Computed values

A neutral vacancy on the calcium sublattice in tetragonal CaCu4Si3 in #123 (32-atom cell, from the pure elements) was studied in DFT-PBEsol, where its E_form equals 3.83 eV. Within DFT-r2SCAN, a neutral vacancy on the gallium sublattice in monoclinic Ga2Ti7O6 in #12 (Ga-rich) is found to have an E_form of 2.77 eV. Within DFT-r2SCAN, a neutral vacancy on the germanium sublattice in hexagonal titanium digermanide (TiGe2) in #180 (Ge-rich) is found to have an E_form of 1.73 eV. The neutral oxygen interstitial in rhombohedral MgAu4CuAl2 in #166 (32-atom cell, from the pure elements) was studied in DFT-PBEsol, where its E_form equals -2.10 eV. A neutral vacancy on the platinum sublattice (site 2 of 3) in orthorhombic TaRh6Pt5 in #65 (36-atom cell, from the pure elements) was studied in DFT-r2SCAN, where its E_form equals 2.20 eV. A neutral Ba vacancy in BaHI in P4/nmm (Ba-rich) was studied in r2SCAN+rVV10, where its E_form equals 4.10 eV. A neutral Ti vacancy in Ti3Cu4Si2 in P-62m (27-atom cell, from the pure elements) was studied in vdW-DF2 (remark: doubtful: it includes the strain energy of another functional's geometry), where its E_form equals 1.75 eV. A neutral lanthanum antisite on the aluminum site (site 2 of 2) in rhombohedral LaBiAl2O6 in #146 (40-atom cell, from the pure elements) was studied in DFT-HSE06, where its E_form equals 4.73 eV. A neutral Pb vacancy (4-fold site) in PtPb3Bi in P42/mnm (40-atom cell, from the pure elements) was studied in PET-OMAD-S (machine-learned potential), where its E_form equals 1.08 eV. A neutral P-on-As antisite in Nb4AsP3 in Pc (32-atom cell, from the pure elements) was studied in DFT-r2SCAN, where its E_form equals -0.68 eV. A neutral vacancy on the tellurium sublattice in defect chalcopyrite CdAl2Te4 in #82 (Te-rich) was studied in r2SCAN+rVV10, where its E_form equals 2.90 eV. The neutral oxygen interstitial in trigonal CsNaHgF6 in #149 (27-atom cell, from the pure elements) was studied in r2SCAN-L (remark: doubtful: it includes the strain energy of another functional's geometry), where its E_form equals 0.65 eV. Within r2SCAN+rVV10, a neutral vacancy on the nickel sublattice in monoclinic Hf2ZrNi4Si4 in #12 (33-atom cell, from the pure elements) (remark: doubtful: it includes the strain energy of another functional's geometry) is found to have an E_form of 2.22 eV. A neutral vacancy on the germanium sublattice in monoclinic Sc2GeTe4 in #12 (Ge-rich) was studied in r2SCAN+rVV10, where its E_form equals 0.10 eV. Within DFT-r2SCAN, a neutral vacancy on the scandium sublattice in cubic ScCu4Sn in #216 (Sc-rich) is found to have an E_form of 0.53 eV. A neutral vacancy on the magnesium sublattice in monoclinic LiMgCl2Br in #11 (30-atom cell, from the pure elements) was studied in vdW-DF-cx (remark: doubtful: it includes the strain energy of another functional's geometry), where its E_form equals 6.99 eV.